Crystal  Space group  Method  Remark  Result
Pb4OF6  No. 137  DFT (r2SCAN)  -  unit-cell volume (22 atoms) 418.0 Å³; volume per atom 19.00 Å³
cadmium selenide (CdSe)  No. 194  DFT (r2SCAN)  -  unit cell volume 93.13 Å³; number of atoms in the cell 4
lead arsenide PbAs  No. 164  rev-vdW-DF2  -  cell volume (4 atoms) 121.0 Å³
manganese mercury sulfide MnHgS2  No. 156  MACE-MPA-0 (machine-learned potential)  not the ground state  unit cell volume 98.84 Å³; number of formula units Z 1
strontium tantalum fluoride SrTaF6  No. 166  DFT (r2SCAN)  -  unit cell volume (hexagonal axes) 505.4 Å³; number of atoms in the cell 24
silver bismuth oxide AgBiO2  No. 166  r²SCAN+D4  -  unit cell volume (hexagonal axes) 218.7 Å³; number of formula units Z 3; volume per atom 18.22 Å³
manganese titanium hydride MnTiH6  No. 166  DFT (r2SCAN)  -  conventional cell volume (hexagonal axes, Z = 3) 149.8 Å³
ordered Ta0.5Nb0.5N  No. 12  DFT (r2SCAN)  -  cell volume V (16 atoms) 173.1 Å³
SnC2N4  No. 224  hybrid DFT (HSE06)  -  unit cell volume (14 atoms) 385.0 Å³
MgGeO3  C2/m  DFT-PBE  -  conventional cell volume (Z = 4) 218.2 Å³
barium aluminum ruthenium oxide BaAl2RuO6  No. 155  DFT-PBEsol  -  volume of the conventional unit cell (hexagonal axes, 30 atoms) 328.7 Å³; volume per atom 10.96 Å³
Ti(SeO3)2  No. 146  r²SCAN+rVV10  -  cell volume (hexagonal axes, Z = 3) 378.3 Å³
potassium silver tantalum sulfide K2AgTaS4  No. 70  DFT-PBE  -  unit cell volume 1866 Å³; number of atoms in the cell 64
HgHfN2  P3m1  DFT (r2SCAN)  -  unit cell volume 56.18 Å³; number of formula units Z 1; volume per atom 14.04 Å³
lithium tantalate (LiTaO3)  No. 62  hybrid DFT (HSE06)  -  unit-cell volume 207.0 Å³; number of atoms in the cell 20
Ag8MnSb7S8  No. 1  r²SCAN+rVV10  -  unit-cell volume (24 atoms) 577.4 Å³
Mg3Ir2RhIn3 intermetallic  No. 189  DFT-PBEsol  -  cell volume V 155.0 Å³; number of atoms in the cell 9
CaZnSn2 intermetallic  No. 123  PET-OMat-S (machine-learned potential)  -  unit-cell volume 98.73 Å³; number of atoms in the cell 4
cobalt metagermanate (CoGeO3)  No. 63  CHGNet 0.3.0 (machine-learned potential)  not the ground state  unit-cell volume (Z = 4) 195.4 Å³; volume per atom 9.771 Å³
GeSiCSn  No. 25  MACE-MPA-0 (machine-learned potential)  doubtful: it relaxed to a cell whose proportions differ from the given one's by over 8%  unit cell volume 72.53 Å³; number of atoms in the cell 4; volume per atom 18.13 Å³
MgZrNi4 intermetallic  No. 216  DFT (r2SCAN)  -  volume of the unit cell 314.9 Å³; number of atoms in the cell 24
MgAu3 intermetallic  No. 221  DFT (r2SCAN)  -  volume of the unit cell 69.20 Å³; number of atoms in the cell 4; volume per atom 17.30 Å³
ordered ScSb0.5As0.5  No. 166  DFT (r2SCAN)  -  volume of the unit cell (hexagonal axes) 274.3 Å³; number of atoms in the cell 12; volume per atom 22.86 Å³
KMg4PAs2  No. 123  hybrid DFT (HSE06)  -  unit cell volume 198.2 Å³; number of atoms in the cell 8; volume per atom 24.78 Å³
KCdZn2(BO3)2F  No. 163  DFT (r2SCAN)  -  cell volume (Z = 2) 330.2 Å³; volume per atom 12.70 Å³
tin molybdenum selenide SnMoSe5  No. 29  r²SCAN+rVV10  -  volume of the conventional unit cell 1381 Å³; number of atoms in the cell 56
lithium silver gallium oxide LiAgGa2O4  No. 194  DFT (r2SCAN)  -  conventional cell volume (16 atoms) 165.6 Å³; volume per atom 10.35 Å³
WMoGe2Si2  No. 99  DFT-PBEsol  -  conventional cell volume 84.60 Å³; number of formula units Z 1
Ru6CoIr intermetallic  No. 200  MACE-MPA-0 (machine-learned potential)  -  unit cell volume 112.9 Å³; number of formula units Z 1
Ba2Lu2Ag2SeS5  No. 8  MACE-MPA-0 (machine-learned potential)  -  conventional cell volume 596.2 Å³; number of formula units Z 2
YIrBi intermetallic  No. 189  PET-OMat-S (machine-learned potential)  -  volume of the unit cell 204.7 Å³; number of atoms in the cell 9
gallium sulfide Ga2S5  No. 12  SevenNet-0+D3(BJ) (machine-learned potential)  -  unit cell volume 289.6 Å³; number of atoms in the cell 14